First-principles data

C12H22Se2Si2 in P-1, triclinic was studied in HSE06, where its computed lowest direct bandgap equals 4.62 eV and its computed SOC-corrected band gap equals 4.51 eV.

Within r2SCAN, CuZn2P2O8 in P-1, triclinic is found to have an average self-force constant of Cu of 222 N/m, an average self-force constant of Zn of 153 N/m, an average self-force constant of P of 980 N/m and an average self-force constant of O of 346 N/m.

Ni6Ba8N7 in C2/c, monoclinic was studied in r2SCAN, where its effective mass of holes along c* equals 0.79 m0, its effective hole mass parallel to a equals 8.6 m0 and its m*h,b equals 18 m0.

Within r2SCAN+rVV10 with HSE06 band edges, P42/mnm SnO2 (110) covered by F-43m ZnS (110), coincidence cell 2 is found to have a valence band offset (ZnS relative to SnO2) of 1.36 eV and a conduction band offset (ZnS relative to SnO2) of 1.91 eV.

Holes in the valence band of ZnLi2GeS4 in Pc, monoclinic was studied in HSE06 with spin–orbit coupling, where its thermopower S with 1e+18 carriers/cm³ at room temperature equals 534 μV/K, its thermopower S with 1e+19 carriers/cm³ at room temperature equals 340 μV/K, its thermopower S with 1e+20 carriers/cm³ at room temperature equals 176 μV/K and its thermopower S with 1e+21 carriers/cm³ at room temperature equals 76 μV/K.

Within HSE06 with spin–orbit coupling, electron transport in Sc6TeO12 in R-3, rhombohedral is found to have a thermopower S with 1e+18 carriers/cm³ at room temperature of -577 μV/K, a thermopower S with 1e+19 carriers/cm³ at room temperature of -380 μV/K, a thermopower S with 1e+20 carriers/cm³ at room temperature of -195 μV/K and a thermopower S with 1e+21 carriers/cm³ at room temperature of -65 μV/K.

Within r2SCAN+rVV10, Sn4HfS4Se6 in P3m1, trigonal (+2% biaxial strain in the (0001) plane) is found to have a median optical excitation energy of 4.749 eV, a strain energy per atom of 8.649 meV per atom and a half-trace of the in-plane stress tensor (compression negative) of 2.731 GPa.

Within r2SCAN+U, CoGaB2O6 in R-3, rhombohedral is found to have a valence-band separation Ev1 − Ev2 of 0.28 eV.

Within r2SCAN, In15BiPb8O40 in Cm, monoclinic is found to have a volume per atom of 15.2 Å^3/atom.

Within r2SCAN+rVV10, R3m NiS (02-21)/P42/nmc ZrO2 (001) (remark: this method failed a lab check: work of separation) is found to have a W_sep of 1.01 J/m2.

A missing P atom in CuBaSi2P3 in P21/m, monoclinic (site 4f at 0.38 0.55 0.25, in the growth that favours it most) was studied in r2SCAN with HSE06 band edges, where its formation energy in the +1 charge state with the Fermi level at the valence band maximum equals 1.17 eV.

Within r2SCAN, Ti4Ta2C3P3 in C2/c is found to have a ρλ along the worst axis of 32.8 ×10⁻¹⁶ Ω m².